Calculated properties

With r2SCAN shifted to the HSE06 gap, we obtain for KLi2Bi3S6 (space group C2/m) a n(0) of 2.82, an optical permittivity ε_opt of 7.96, a real refractive index (589 nm) of 3.16, a long-wavelength Δn of 0.239, a double refraction for 589 nm light of 0.341 and a threshold energy for direct absorption of 1 per micrometer of 2.50 eV.
Calculations on Pb4InSb3O13 (space group R3m) with r2SCAN shifted to the HSE06 gap yield a n(0) of 2.19, an optical permittivity ε_opt of 4.80, a real refractive index (589 nm) of 2.28, a long-wavelength Δn of 0.014, a double refraction for 589 nm light of 0.016 and a threshold energy for direct absorption of 1 per micrometer of 2.98 eV.
With r2SCAN+rVV10 shifted to the HSE06 gap, we obtain for FrGdCdTe3 (space group Cmcm) a n(0) of 2.53, an optical permittivity ε_opt of 6.40, a real refractive index (589 nm) of 2.81, a long-wavelength Δn of 0.155, a double refraction for 589 nm light of 0.241 and a threshold energy for direct absorption of 1 per micrometer of 2.44 eV.
With r2SCAN+rVV10 shifted to the HSE06 gap, we obtain for C3H7O2N (space group P-1) a n(0) of 1.53, an optical permittivity ε_opt of 2.33, a real refractive index (589 nm) of 1.54, a long-wavelength Δn of 0.140, a double refraction for 589 nm light of 0.147 and an Abbe number of 65.
Calculations on AlPoCl (space group Pnnm) with r2SCAN+rVV10 shifted to the HSE06 gap yield a n(0) of 2.37, an optical permittivity ε_opt of 5.60, a real refractive index (589 nm) of 2.53, a long-wavelength Δn of 0.276, a double refraction for 589 nm light of 0.401 and an Abbe number of 10.
With r2SCAN shifted to the HSE06 gap, we obtain for CdTiSiO5 (space group C2/c) a n(0) of 2.02, an optical permittivity ε_opt of 4.08, a real refractive index (589 nm) of 2.08, a long-wavelength Δn of 0.120, a double refraction for 589 nm light of 0.141 and an Abbe number of 24.
Calculations on C12H6F2N2O2 (space group P-1) with r2SCAN+rVV10 shifted to the HSE06 gap yield a n(0) of 1.81, an optical permittivity ε_opt of 3.29, a real refractive index (589 nm) of 1.88, a long-wavelength Δn of 0.516, a double refraction for 589 nm light of 0.594 and an Abbe number of 16.
Calculations on KCe2Br7 (space group Cmmm) with r2SCAN+U shifted to the HSE06 gap yield a n(0) of 1.70, an optical permittivity ε_opt of 2.88, a real refractive index (589 nm) of 1.72, a long-wavelength Δn of 0.039, a double refraction for 589 nm light of 0.043 and an Abbe number of 38.
Calculations on CsRuP2O7 (space group C2) with r2SCAN shifted to the HSE06 gap yield a n(0) of 1.65, an optical permittivity ε_opt of 2.72, a real refractive index (589 nm) of 1.69, a long-wavelength Δn of 0.127, a double refraction for 589 nm light of 0.168 and a threshold energy for direct absorption of 1 per micrometer of 2.56 eV.
With r2SCAN+U shifted to the HSE06 gap, we obtain for alpha-Co2P2O7 a n(0) of 1.71, an optical permittivity ε_opt of 2.94, a real refractive index (589 nm) of 1.73, a long-wavelength Δn of 0.049, a double refraction for 589 nm light of 0.053 and an Abbe number of 58.
Calculations on Ba4YRu3O12 (space group Cm) with r2SCAN shifted to the HSE06 gap yield a n(0) of 2.50, an optical permittivity ε_opt of 6.23, a real refractive index (589 nm) of 3.36, a long-wavelength Δn of 0.630, a double refraction for 589 nm light of 1.989 and a threshold energy for direct absorption of 1 per micrometer of 1.74 eV.
Calculations on BaP (space group Pbca) with r2SCAN+rVV10 shifted to the HSE06 gap yield a n(0) of 2.90, an optical permittivity ε_opt of 8.39, a real refractive index (589 nm) of 3.66, a long-wavelength Δn of 0.291, a double refraction for 589 nm light of 0.250 and a threshold energy for direct absorption of 1 per micrometer of 1.40 eV.
Calculations on Cs2NaLi2I5 (space group C2/m) with r2SCAN+rVV10 shifted to the HSE06 gap yield a n(0) of 1.81, an optical permittivity ε_opt of 3.28, a real refractive index (589 nm) of 1.86, a long-wavelength Δn of 0.007, a double refraction for 589 nm light of 0.008 and an Abbe number of 27.
Calculations on RbZn4Sb3O12 (space group R3) with r2SCAN shifted to the HSE06 gap yield a n(0) of 1.88, an optical permittivity ε_opt of 3.52, a real refractive index (589 nm) of 1.91, a long-wavelength Δn of 0.002, a double refraction for 589 nm light of 0.002 and an Abbe number of 32.
With r2SCAN+rVV10 shifted to the HSE06 gap, we obtain for Sc2Te3 (space group R-3c) a n(0) of 3.32, an optical permittivity ε_opt of 11.1, a real refractive index (589 nm) of 4.03, a long-wavelength Δn of 0.124, a double refraction for 589 nm light of 0.416 and a threshold energy for direct absorption of 1 per micrometer of 1.19 eV.
With r2SCAN+rVV10 shifted to the HSE06 gap, we obtain for Sn2SeS3 (space group P-1) a n(0) of 2.68, an optical permittivity ε_opt of 7.17, a real refractive index (589 nm) of 2.91, a long-wavelength Δn of 0.157, a double refraction for 589 nm light of 0.186 and a threshold energy for direct absorption of 1 per micrometer of 2.21 eV.
With r2SCAN shifted to the HSE06 gap, we obtain for K2CaP2O7 (space group P21/c) a n(0) of 1.57, an optical permittivity ε_opt of 2.45, a real refractive index (589 nm) of 1.58, a long-wavelength Δn of 0.020, a double refraction for 589 nm light of 0.021 and an Abbe number of 78.
With r2SCAN+rVV10 shifted to the HSE06 gap, we obtain for CsCaCuCl4 (space group P21/m) a n(0) of 1.74, an optical permittivity ε_opt of 3.02, a real refractive index (589 nm) of 1.76, a long-wavelength Δn of 0.041, a double refraction for 589 nm light of 0.044 and an Abbe number of 42.
Calculations on Ni2InSbO6 (space group R3) with r2SCAN+U shifted to the HSE06 gap yield a n(0) of 2.03, an optical permittivity ε_opt of 4.14, a real refractive index (589 nm) of 2.09, a long-wavelength Δn of 0.026, a double refraction for 589 nm light of 0.027 and an Abbe number of 26.
With r2SCAN shifted to the HSE06 gap, we obtain for Rb2Na2IrO4 (space group P21/c) a n(0) of 1.92, an optical permittivity ε_opt of 3.68, a real refractive index (589 nm) of 2.02, a long-wavelength Δn of 0.134, a double refraction for 589 nm light of 0.154 and a threshold energy for direct absorption of 1 per micrometer of 2.53 eV.
With r2SCAN+U shifted to the HSE06 gap, we obtain for Ca2ZrMoO6 (space group P21/c) a n(0) of 2.21, an optical permittivity ε_opt of 4.87, a real refractive index (589 nm) of 2.11, a long-wavelength Δn of 0.064, a double refraction for 589 nm light of 0.348 and a threshold energy for direct absorption of 1 per micrometer of 1.82 eV.
Calculations on SrScInBr6 (space group P-31c) with r2SCAN+rVV10 shifted to the HSE06 gap yield a n(0) of 1.94, an optical permittivity ε_opt of 3.76, a real refractive index (589 nm) of 2.03, a long-wavelength Δn of 0.016, a double refraction for 589 nm light of 0.014 and an Abbe number of 13.
Calculations on Ti8O15 (space group P1) with r2SCAN+U shifted to the HSE06 gap yield a n(0) of 2.62, an optical permittivity ε_opt of 6.84, a real refractive index (589 nm) of 2.14, a long-wavelength Δn of 0.439, a double refraction for 589 nm light of 0.247 and a threshold energy for direct absorption of 1 per micrometer of 1.26 eV.
Calculations on LaBiO3 (space group R3c) with r2SCAN shifted to the HSE06 gap yield a n(0) of 2.22, an optical permittivity ε_opt of 4.93, a real refractive index (589 nm) of 2.30, a long-wavelength Δn of 0.025, a double refraction for 589 nm light of 0.030 and an Abbe number of 21.